DFT results

compound & space group & system & method & remark & CBM depth below vacuum [eV] \\
\hline
Cu2NiO4(021) & C2/c & outermost layer half a plane of O, subsurface half a plane of Cu, half a plane of O and O, from the bulk band edges & r2SCAN+U & - & 6.33 \\
La2NCl3 & Ibam & (110) surface, ending in half a plane of Cl over Cl, from the bulk band edges & HSE & - & 2.21 \\
C12H8CoN2O6(001) & C2/c & outermost layer C, subsurface HN, from the bulk band edges & HSE & - & 3.82 \\
BaPt2S3(100) & P4_12_12 & outermost layer Pt, subsurface S, from the bulk band edges & HSE & - & 2.88 \\
Cd2KNaSb2(11-20) & P-3m1 & film thickness 7.2 Å & HSE & - & 3.59 \\
Ag3CuIn4Te8(101) & P-4 & outermost layer Te, subsurface Te, 2 In, Te, Te and 2 In, from the bulk band edges & HSE & - & 4.42 \\
AuK3O(210) & Pm-3m & outermost layer KAu, subsurface K2O, from the bulk band edges & HSE & - & 1.80 \\
Cs2HgO2(110) & I4/mmm & outermost layer Cs2HgO2, subsurface Cs2HgO2, from the bulk band edges & r2SCAN+rVV10 & - & 1.47 \\
Br2Cd & - & freestanding sheet, bilayer, parallel stacking, Br above subsurface Br & LDA & - & 4.28 \\
Cs3(B12H12)Cl & R-3m & (01-12) surface, ending in half a plane of Cs2H4 over H, from the bulk band edges & r²SCAN & - & 0.19 \\
F5PdZn(11-1) & C2/c & outermost layer Zn, subsurface 2 F, from the bulk band edges & r²SCAN & - & 6.86 \\
Fr2Se3(110) & Cmc2_1 & film thickness 19.5 Å & HSE & - & 2.31 \\
CSi7(100) & I-42m & film thickness 10.3 Å & r²SCAN & - & 4.65 \\
BaCrO6Se(10-1) & C2 & outermost layer O, subsurface BaCrSeO3, from the bulk band edges & r²SCAN & - & 4.42 \\
Br2Hg2S2Sn(100) & P2_1/c & outermost layer Br, subsurface Hg, from the bulk band edges & HSE & - & 3.73 \\
AlInSb2(100) & P-4m2 & film thickness 15.7 Å & r²SCAN & - & 4.01 \\
MgHN & Ama2 & (110) surface, 3.5 Å film & GGA-PBEsol & - & 2.51 \\
CaO6Ta2(10-1) & C2/m & outermost layer O, subsurface O and TaO, from the bulk band edges & r²SCAN & - & 2.77 \\
MgBeTe2 & I-42d & (101) surface, ending in half a plane of Te over Mg, from the bulk band edges & r2SCAN+rVV10 & - & 3.74 \\
SiTe2(100) & Ibam & outermost layer Te, subsurface Si, from the bulk band edges & HSE & - & 4.60 \\
FeMo2S4(10-1) & C2/c & outermost layer 2 S, subsurface S, from the bulk band edges & r²SCAN & - & 4.51 \\
In2O6SnSr & - & (11-20) slab, ~11 Å thick, indexed on the ordered crystal's axes & HSE & - & 4.21 \\
Ba2CeO6Pt(100) & Fm-3m & outermost layer CePtO4, subsurface O, from the bulk band edges & HSE & - & 2.11 \\
cubic Dy2O3(110) & - & outermost layer Dy, subsurface Dy2O6, Dy, DyO2, O, 2 Dy, O, DyO2 and Dy3O6, from the bulk band edges & r²SCAN & 4f levels left out & 0.64 \\